Calculated properties

Compound & Space group & Theory & Result \\
\hline
Cs2SnWN4 & I-4 & r2SCAN+rVV10 & volume of the unit cell (16 atoms) 328.6 Å³ \\
SrAuP & Pnma & r2SCAN+rVV10 & volume of the unit cell 304.7 Å³; number of atoms in the cell 12; volume per atom 25.39 Å³ \\
Ti6Ga2O & P-3m1 & GGA-PBEsol & volume of the unit cell 128.9 Å³; number of atoms in the cell 9 \\
AgZn2 & I4/mcm & r²SCAN & volume of the unit cell (Z = 4) 202.1 Å³ \\
MnFeCo4Sn2 & P4/mmm & r²SCAN & volume of the unit cell 105.4 Å³; number of atoms in the cell 8 \\
K12SiTe3F10 & Cmmm & HSE & volume of the unit cell (Z = 2) 1253 Å³; volume per atom 24.10 Å³ \\
KLiTiO3 & Cmcm & r²SCAN & volume of the unit cell (24 atoms) 300.2 Å³ \\
BaHOI & P63mc & optB88-vdW & volume of the unit cell 210.7 Å³; number of atoms in the cell 8 \\
Ba6PtAu & P-31c & r²SCAN & volume of the unit cell 831.2 Å³; number of formula units Z 2 \\
TiTaW2 & Fm-3m & r²SCAN & volume of the unit cell 261.8 Å³; number of atoms in the cell 16 \\
Ga4Al3NAs6 & R3m & MACE-MPA-0 (machine-learned potential) & volume of the unit cell (hexagonal axes, Z = 3) 912.8 Å³ \\
HgZn4Te5 & P3m1 & Stillinger-Weber (force field) & volume of the unit cell 587.4 Å³; number of formula units Z 2 \\